Task: estimate the r2SCAN result for orthorhombic BaKO4P (No. 62).
Answer: number of electrons in occupied 3p states per K atom 6.0, occupied K 3p band center relative to the valence band maximum -11.72 eV, number of electrons in occupied 5p states per Ba atom 5.9, occupied Ba 5p band center relative to the valence band maximum -10.16 eV, number of electrons in occupied 3p states per P atom 1.1 and occupied P 3p band center relative to the valence band maximum -4.39 eV

Q: What does r2SCAN+rVV10 give for CdBeTe2 (Cm)?
A: The C46 is 6.0 GPa.

Q: What does r2SCAN+rVV10 give for Sr5CrN5 (C2/m)?
A: The average volume per atom is 21.1 Å³ per atom.

Q: What does r2SCAN give for orthorhombic AlNb12Sn3 (No. 47)?
A: The ρλ along the worst axis is 13.5 ×10⁻¹⁶ Ω m².